Simulation summary

formula & symmetry & functional & result \\
\hline
hexagonal TiPtGa & P6$_{3}$/mmc, No. 194 & r2SCAN & percentage change in lattice constant a for a volume change of 1% 0.18; percent change in lattice parameter c per 1% change in volume 0.64 \\
LaGdO3 & Pnma & r2SCAN & percentage change in lattice constant a for a volume change of 1% 0.23; percent change in lattice parameter b per 1% change in volume 0.51; percent change in lattice parameter c per 1% change in volume 0.26 \\
orthorhombic SrNiGe$_{2}$ & Cmcm, No. 63 & r2SCAN & percentage change in lattice constant a for a volume change of 1% 0.48; percent change in lattice parameter b per 1% change in volume 0.24; percent change in lattice parameter c per 1% change in volume 0.28 \\
tetragonal Ba$_{2}$YCu$_{3}$O$_{6}$ & - & r2SCAN & percentage change in lattice constant a for a volume change of 1% 0.18; percent change in lattice parameter c per 1% change in volume 0.64 \\
SrNb2O6 & P-31m & r2SCAN & percentage change in lattice constant a for a volume change of 1% 0.13; percent change in lattice parameter c per 1% change in volume 0.74 \\
tetragonal Hf$_{2}$Pd$_{2}$In & P4/mbm, No. 127 & r2SCAN & percentage change in lattice constant a for a volume change of 1% 0.31; percent change in lattice parameter c per 1% change in volume 0.37 \\
SrB2S4 & R-3 & r2SCAN & percentage change in lattice constant a for a volume change of 1% 0.14; percent change in lattice parameter c per 1% change in volume 0.72 \\
rhombohedral ordered Zr$_{0.5}$Ti$_{0.5}$N & R-3m, No. 166 & r2SCAN & percentage change in lattice constant a for a volume change of 1% 0.35; percent change in lattice parameter c per 1% change in volume 0.31 \\